Calculated properties

LDA gives a neutral interstitial H atom in orthorhombic Ca₄Al₃Si (No. 25) (calculated in a cell of 32 atoms) a density of electronic states g(E) within roughly 0.4 eV on either side of the Fermi level of 0.584 states/eV per atom.
r²SCAN predicts that cubic La₃Sn (No. 221) has an average partial charge on lanthanum by Bader partitioning of 0.62 e and an average partial charge on tin by Bader partitioning of -1.86 e.
r²SCAN predicts that orthorhombic Sr₂Pt₄In₃ (No. 64) has a real permittivity ε′ at 633 nm of -7.2 and an imaginary part of the dielectric function at 633 nm of 13.
r²SCAN predicts that orthorhombic La₂NiRhSn₄ (No. 38) has a volume-normalized absorption cross section of a small nanosphere in water (400–700 nm) of 16 μm²/μm³ and a volume-normalized absorption cross section of a small nanosphere in water (700–1350 nm) of 7.5 μm²/μm³.